We ran r²SCAN on Mg2Rh5ZnSi2 (P4/mbm) and found that its DOS at EF is 0.27 per eV per atom.
We ran r²SCAN on Ca3Rh2Ag (P4/mmm) and found that its DOS at EF is 0.39 per eV per atom.
When CaPt2Zn4 (P42/mnm) is calculated with r²SCAN, the DOS at EF is 0.29 per eV per atom.
We ran r2SCAN+U on Pu2O2Cl5 (Cmmm) and found that its DOS at EF is 0.048 per eV per atom.
When Ag2CuRhO4 (P2/m) is calculated with r2SCAN+U, the DOS at EF is 0.35 per eV per atom.
When CuZn4Ga (I4/mcm) is calculated with r²SCAN, the DOS at EF is 0.27 per eV per atom.
When La2AgSb (P4/mmm) is calculated with r2SCAN+rVV10, the DOS at EF is 0.68 per eV per atom.
When SrPt2Sn2 (C2/m) is calculated with r²SCAN, the DOS at EF is 0.33 per eV per atom.
When Sc2IrPdAl4 (Amm2) is calculated with r²SCAN, the DOS at EF is 0.53 per eV per atom.
When Sr8Ag2In (C2/m) is calculated with r²SCAN, the DOS at EF is 0.69 per eV per atom.
We ran r²SCAN on Sc8P3NSe3 (R-3m) and found that its DOS at EF is 0.53 per eV per atom.
We ran r²SCAN on EuYTl2 (P4/mmm) and found that its DOS at EF is 0.62 per eV per atom.
When MnPt2Au (I4/mmm) is calculated with r²SCAN, the DOS at EF is 0.50 per eV per atom.
When FeNi7Rh2 (P-1) is calculated with r²SCAN, the DOS at EF is 0.88 per eV per atom.
When Sc3CSe (P21/m) is calculated with r²SCAN, the DOS at EF is 0.45 per eV per atom.
We ran r²SCAN on Hf3Mn2Fe7 (R-3m) and found that its DOS at EF is 0.68 per eV per atom.